First-principles data

Task: estimate the r2SCAN+SOC result for BiSbTe₃ (space group P2₁/m, #11) (remark: The undoped crystal's own electrons and holes change the coefficient by 10 μV/K or more up to 10¹⁸ per cm³ at 300 K, up to 10²⁰ at 600 K and up to 10²⁰ at 900 K, and the second set's often at heavier doping and lower temperature too. Those values, of which some even have their sign reversed, hang on the gap, and on giving electrons and holes the same relaxation time. r2SCAN usually makes a gap too narrow. HSE06 gives these bands a gap of 0.33 eV).
Answer: electrical conductivity per relaxation time σ/τ of the undoped material at 300 K 0.048 ×10¹⁸ per Ω m s, electrical conductivity per relaxation time σ/τ of the undoped material at 600 K 1.2 ×10¹⁸ per Ω m s and electrical conductivity per relaxation time σ/τ of the undoped material at 900 K 4.0 ×10¹⁸ per Ω m s

Q: What does DFT (r2SCAN) give for AgCuZnSiTe₄ (space group I4̄, #82)?
A: The directional harmonic mean hole mass ⟨1/mh*⟩⁻¹ is 0.180 m0.

Q: What does hybrid DFT (HSE06) give for MgBeI₄ (space group I222, #23)?
A: The calculated Eg^dir is 5.01 eV and the calculated E_gap with SO coupling is 4.64 eV.

Task: estimate the hybrid DFT (HSE06) result for Zr₁₅MoO₃₂ (space group P1, #1).
Answer: calculated VBM–CBM gap 3.25 eV

Q: What does DFT (r2SCAN) give for Ga₅Al₃N₄As₄ (space group R3m, #160) (on the lattice of Ga5Al3N4P4)?
A: The average nearest-neighbour interatomic distance is 2.081 Å and the mean bond length between the As site and its 4 nearest neighbours is 2.301 Å.

Q: What does DFT (r2SCAN) give for Rh3InPbS2 (space group R-3m)?
A: The absorption cross section per unit volume of a small sphere in water from 400 to 700 nm is 16 μm²/μm³ and the absorption cross section per unit volume of a small sphere in water from 700 to 1350 nm is 4.2 μm²/μm³.

Task: estimate the DFT (r2SCAN) result for Hf on top of a-Al₂O₃ (remark: a learned potential made the glass).
Answer: Φm of the separated electrode 3.461 eV and unrelaxed work of separation 3.573 J/m²

Task: estimate the DFT (r2SCAN) result for Ba₂LaCu₂TaO₈ (space group P4/mmm, #123).
Answer: max. atomic-sphere spin moment ms 0.51 μB

Task: estimate the r2SCAN+rVV10 result for a trigonal TiTe₂(0001)/rock-salt NaH(100) junction.
Answer: shortest distance across the interface 3.28 Å and dipole potential step across the interface 0.604 eV

Task: estimate the hybrid DFT (HSE06) result for Cu₂MnO₄ (space group I4₁/amd, #141).
Answer: calculated Eg^dir 1.50 eV

Q: What does r2SCAN with HSE06 band edges give for a magnesium-on-copper substitution in CuHg₂BS₄ (space group I4̄, #82) (in the growth that favours it most) (remark: further charges may be stable)?
A: The formation energy ΔEf with the Fermi level at the center of the bandgap is 0.37 eV.

Task: estimate the hybrid DFT (HSE06) result for a random alloy of In0.25Sc0.75TaO4 (space group P2/c).
Answer: calculated E_gap with SO coupling 5.62 eV

Task: estimate the DFT (PBEsol) result for Ca₂MgO₃ (space group P3̄m1, #164).
Answer: formation enthalpy -2.89 eV atom⁻¹

Task: estimate the hybrid DFT (HSE06) result for Ce₂AcUO₈ (space group Pmmm, #47).
Answer: largest magnitude of the magnetisation integrated over one U-centred atomic sphere 0.88 μB

Q: What does DFT (r2SCAN) give for SrB₂O₄ (space group P2₁/c, #14)?
A: The RMS atomic displacement (O, a axis, 298 K) is 0.074 Å, the u_rms(O) along b at 298 K is 0.069 Å and the √⟨u_c²⟩ of O at 298 K is 0.068 Å.

Task: estimate the AM05 result for Cu2MnIn (space group Fm-3m).
Answer: magnetization M 0.92 μB per atom
When it is measured, the saturation moment per atom is 0.988 μB (L2_1).

Q: What does DFT (r2SCAN) give for MgRhTeO6 (space group P-31c)?
A: The Curie point is 160 K, the mean-field estimate of the ordering temperature is 224 K, the asymptotic Curie temperature is 224 K and the energy width of the spin-wave spectrum is 167 meV.

Task: estimate the hybrid DFT (HSE06) result for Sr(NO₃)₂ (space group Pa3̄, #205).
Answer: unit-cell edge length a 7.850 Å
Experimentally, it has a = 7.78 Å (293 K).

Q: What does r2SCAN with HSE06 band edges give for a vacant beryllium site in BeGeAs₂ (space group I4̄2d, #122) (in the growth that favours it most) (remark: further charges may be stable)?
A: The E_f(q = +2, EF = E_VBM) is 2.53 eV, the E_f(q = -1, EF = E_VBM) is 2.26 eV and the E_f(q = -2, EF = E_VBM) is 2.85 eV.

Q: What does r2SCAN+rVV10 give for Cs₅SnAs₃ (space group Pnma, #62)?
A: The calculated VBM–CBM gap is 0.97 eV.

Q: What does DFT (r2SCAN) give for Ta₄Co₂N (space group Fd3̄m, #227)?
A: The lattice vibrational free energy at 50 K is 40 meV per atom, the lattice vibrational free energy at 100 K is 37 meV per atom, the lattice vibrational free energy at 200 K is 21 meV per atom, the lattice vibrational free energy at 298 K is -5 meV per atom, the lattice vibrational free energy at 600 K is -126 meV per atom and the lattice vibrational free energy at 1000 K is -345 meV per atom.

Task: estimate the DFT (r2SCAN) result for MgScNb₂N₄ (space group P2/m, #10).
Answer: hyperbolic window width 0.92 eV and ⟨ε2^inter⟩ (800–2500 nm) 6.7

Q: What does r2SCAN+rVV10 give for Ca3SnSe2S2 (space group P4/mmm)?
A: The formation enthalpy is -1.90 eV atom⁻¹.

Task: estimate the DFT (r2SCAN) result for GeO₂ (space group Pbcn, #60).
Answer: 4s-projected electron count per Ge site in the occupied bands 0.6, centroid of the occupied Ge 4s PDOS (E_VBM = 0) -8.23 eV, 4p-projected electron count per Ge site in the occupied bands 1.0, centroid of the occupied Ge 4p PDOS (E_VBM = 0) -5.01 eV, 2p-projected electron count per O site in the occupied bands 5.0 and centroid of the occupied O 2p PDOS (E_VBM = 0) -3.09 eV

Q: What does r2SCAN+rVV10 give for C8H7BrO (space group Cc)?
A: The electron effective mass m* is 20.00 m0.

Q: What does r2SCAN+SOC give for p-type carriers in LuPdAs (space group P6̄2m, #189) (remark: The undoped crystal's own electrons and holes change the coefficient by 10 μV/K or more up to 10²⁰ per cm³ at 300 K, up to 10²¹ at 600 K and up to 10²¹ at 900 K, and the second set's often at heavier doping and lower temperature too. Those values, of which some even have their sign reversed, hang on the overlap, and on giving electrons and holes the same relaxation time. r2SCAN can close a real gap. HSE06 gives these bands no gap)?
A: The maximum PF/τ at 300 K is 4.9 ×10¹⁰ W/(m K² s), the maximum PF/τ at 600 K is 8.3 ×10¹⁰ W/(m K² s) and the maximum PF/τ at 900 K is 8.3 ×10¹⁰ W/(m K² s).

Task: estimate the r2SCAN+rVV10 result for elpasolite Cs₂NaTbCl₆.
Answer: rms atomic displacement of cesium per Cartesian direction at 298 K 0.173 Å, rms atomic displacement of sodium per Cartesian direction at 298 K 0.128 Å, rms atomic displacement of terbium per Cartesian direction at 298 K 0.108 Å and rms atomic displacement of chlorine per Cartesian direction at 298 K 0.190 Å

Task: estimate the hybrid DFT (HSE06) result for CsCuCo₂Cl₈ (space group R3̄, #148).
Answer: calculated VBM–CBM gap 0.87 eV

Q: What does DFT (r2SCAN) give for an antimony-on-tin substitution (site 2 of 5) in Sn₅Ge₈Si (space group Cm, #8) (1 in 15)?
A: The unit-cell edge length a is 7.356 Å, the lattice parameter b is 4.238 Å, the unit-cell parameter c is 24.43 Å, the average distance from the dopant site to its 4 nearest neighbors is 2.657 Å and the relative change in mean atomic volume is 0.601 %.

Q: What does rVV10 give for BaMn2Sb2 (space group I4/mmm) (remark: in its own antiferromagnetic order)?
A: The magnetization M is 0.00 μB per atom.

Task: estimate the r2SCAN+rVV10 shifted to the HSE06 gap result for Cs2Co2PtSe4 (space group Fmmm).
Answer: calculated optical absorption onset relative to Eg 0.18 eV, photon energy at which the direct absorption coefficient reaches 10 μm⁻¹ 2.45 eV, direct absorption coefficient at 589 nm 2.3 per μm and ideal solar conversion efficiency of a 0.5 micron thick PV cell without phonon-assisted absorption 19.5 %

Task: estimate the DFT (r2SCAN) result for Al on Zn's site next to F on O's site in InGaZnO4 (space group P2/m) (an ordered alloy).
Answer: Eb for Al_Zn[+] + F_O[+] ⇌ (Al_Zn-F_O)[2+] (energy released on pairing) -0.43 eV